{"compound": "BaPd3Ag2", "space_group": "Cmmm", "method": "DFT (r2SCAN)", "total magnetic moment per formula unit [μB]": 0.00}
{"compound": "GeAsSe", "space_group": "Pnna", "method": "r2SCAN+rVV10", "magnetic moment per formula unit [μB]": 0.00}
{"compound": "BeNiPdO4", "space_group": "Imma", "method": "r2SCAN+U", "magnetic moment per formula unit [μB]": 0.00}
{"compound": "Ga26VN27", "space_group": "Fm-3m", "method": "r2SCANh", "remark": "the magnetic order is undecided", "total spin moment per formula unit [μB]": 2.00}
{"compound": "BaGa2SiSe6", "space_group": "P1", "method": "r2SCAN+rVV10", "net magnetic moment [μB/formula unit]": 0.00}
{"compound": "BeBO3", "space_group": "P2_1/c", "method": "DFT (r2SCAN)", "magnetic moment [μB per formula unit]": 0.00}
{"compound": "Tc2Fe3Al3", "space_group": "Immm", "method": "DFT (r2SCAN)", "magnetic moment [μB per formula unit]": 0.00}
{"compound": "NbCo4Ru", "space_group": "F-43m", "method": "DFT (r2SCAN)", "total magnetic moment per formula unit [μB]": 7.51}
{"compound": "delafossite AgAlO2", "space_group": "R-3m", "method": "DFT (r2SCAN)", "magnetic moment per formula unit [μB]": 0.00}
{"compound": "MgAlSb", "space_group": "R-3m", "method": "r2SCAN+rVV10", "total spin moment [μB/formula unit]": 0.00}
{"compound": "rock salt GeTe", "method": "rev-vdW-DF2", "total magnetic moment per formula unit [μB]": 0.00}
{"compound": "Mn2Fe3CoB2", "space_group": "Amm2", "method": "DFT (r2SCAN)", "total spin moment [μB/formula unit]": 14.11}
{"compound": "cubic perovskite SrFeO3", "method": "TPSS", "magnetic moment [μB/formula unit]": 3.48}
{"compound": "CaBiH", "space_group": "P4/nmm", "method": "DFT (r2SCAN)", "magnetic moment [μB/formula unit]": 0.00}
{"compound": "LiMoO3", "space_group": "R3c", "method": "vdW-DF3-opt2", "total spin moment [μB/formula unit]": 0.00}
{"compound": "Mn2Ag2AsS6", "space_group": "C2/m", "method": "hybrid DFT (HSE06)", "remark": "not the ground state", "net magnetic moment [μB/formula unit]": 7.00}
{"compound": "L12 Pt3Fe", "method": "DFT (PBEsol)", "remark": "other calculations of this phase find no net moment", "M_tot [μB per formula unit]": 4.27}
{"compound": "Lu3Hf2N4", "space_group": "C2/m", "method": "DFT (r2SCAN)", "net magnetic moment [μB per formula unit]": 0.00}
{"compound": "HgCo2S4", "space_group": "Fd-3m", "method": "r2SCAN+rVV10", "total spin moment [μB per formula unit]": 0.00}
{"compound": "RbTlPb2F6", "space_group": "Pmc21", "method": "r2SCAN+rVV10", "magnetic moment [μB/formula unit]": 0.00}
{"compound": "Ag2Ti4O9", "space_group": "P-3c1", "method": "DFT (PBEsol)", "total magnetic moment [μB/formula unit]": 0.00}
{"compound": "EuB2O4", "space_group": "Aea2", "method": "DFT (r2SCAN)", "remark": "the magnetic order is undecided", "magnetic moment [μB/formula unit]": 7.0}
{"compound": "Li4IrO5", "space_group": "I4/m", "method": "DFT (PBE)", "net moment [μB/formula unit]": 0.00}
{"compound": "WTi2VO8", "space_group": "Cmm2", "method": "r2SCAN+rVV10", "remark": "another spin order may be lower", "total spin moment per formula unit [μB]": 3.00}